{"compound": "double perovskite Ca2MnWO6", "method": "r²SCAN+U", "net magnetic moment μ [μ_B/atom]": 0.00}